r²SCAN+rVV10 run on Lu2S2BrCl in Pmm2, #25 finished: exfoliation energy = 14.0 meV Å⁻², exfoliation energy E_exf = 48 meV atom⁻¹, ΔV_vac across the monolayer = 0.05 eV, monolayer thickness t (top to bottom atomic plane) = 5.88 Å, bulk interlayer spacing = 7.70 Å
HSE run on MgCr5Te8 (magnesium chromium telluride) in F-43m, #216 finished: density of states N(E) averaged over approximately EF ± 0.4 eV = 0.182 states/eV per atom, spin polarization P close to the Fermi level = 86.33 %, maximum site-projected spin moment = 3.893 μB
r²SCAN+U run on MnSO4 in Pnma finished: single-crystal elastic constant C44 = 34.4 GPa, single-crystal elastic constant C55 = 36.5 GPa, single-crystal elastic constant C66 = 42.2 GPa
r²SCAN run on intermetallic YNiZn in Pmma, #51 finished: average net Bader charge per Y atom = 1.59 e, average net Bader charge per Ni atom = -1.10 e, average net Bader charge per Zn atom = -0.49 e
r²SCAN+rVV10 run on C14H26N2O10 in P1 finished: single-crystal elastic constant C11 = 48.8 GPa, single-crystal elastic constant C12 = 8.7 GPa, single-crystal elastic constant C13 = 13.3 GPa, single-crystal elastic constant C22 = 20.7 GPa, single-crystal elastic constant C23 = 12.6 GPa, single-crystal elastic constant C33 = 51.3 GPa
GGA-PBEsol run on Hg3S2Se in P31m, #157 finished: calculated band gap = 0.00 eV
HSEsol run on intermetallic ZrInSn in Cmcm, #63, (001)-oriented surface, 10.4 Å slab (remark: doubtful) finished: density of states N(E) averaged over approximately EF ± 0.2 eV = 0.346 states/eV per atom
GGA-PBEsol run on intermetallic BaPdNiGa in R3m, #160 finished: bulk modulus B0 = 61 GPa
r²SCAN run on Ni6Si5 (nickel silicide) in P2_1/m, #11 finished: single-crystal elastic constant C11 = 293 GPa, single-crystal elastic constant C12 = 157 GPa, single-crystal elastic constant C13 = 91.5 GPa, single-crystal elastic constant C22 = 176 GPa, single-crystal elastic constant C23 = 163 GPa, single-crystal elastic constant C33 = 370 GPa
HSE run on intermetallic RhCu in P4/nmm, #129 (remark: doubtful: the k-mesh, or the interpolation on it, may be too coarse) finished: density of states N(E) averaged over approximately EF ± 0.2 eV = 0.469 states/eV per atom, average Fermi velocity = 5.834 10⁵ m/s
HISS run on Hf2Zr2Al3 in P6/mmm finished: minimum optical phonon frequency ω_min at the Γ point (imaginary modes negative) = 116.9 1/cm
r²SCAN+rVV10 run on Gd3NbO7 (100) grown on La2Hf2O7 (110) finished: ideal work of separation (W_sep) = 1.90 J/m^2, shortest interatomic distance across the interface = 2.13 Å, interface dipole = -0.98 eV
GGA-PBE run on spinel MnFe2O4 in Fd-3m, #227 finished: magnetization M = 0.71 μB/atom [experiment: saturation moment per atom 0.714 μB (spinel, 0 K)]
r²SCAN run on ZrCuSi2 (zirconium copper silicide) in P4/nmm, #129 finished: Fermi-surface rms of the electron group velocity = 0.56 ×10⁶ m/s, electron–phonon coupling-weighted log-average phonon energy ħω_log = 26 meV, coupling-weighted RMS phonon energy = 29 meV, Eliashberg function moment 2∫ω α²F(ω) dω = 330 meV², λ-weighted median phonon energy = 25 meV, ħω_max = 47 meV
r²SCAN+U run on Sr3LaTi2O8 (strontium lanthanum titanium oxide) in P1, #1 finished: single-crystal elastic constant C24 = 7.4 GPa, single-crystal elastic constant C25 = -1.3 GPa, single-crystal elastic constant C26 = 2.0 GPa, single-crystal elastic constant C34 = -4.3 GPa, single-crystal elastic constant C35 = 9.8 GPa, single-crystal elastic constant C36 = -8.6 GPa
GGA-PBEsol run on intermetallic MnFe2Sn in P4/mmm, #123, in the unit cell of MnFe2Al finished: avg. NN distance rNN = 2.428 Å, avg. NN distance at the Sn site (8 neighbors) = 2.432 Å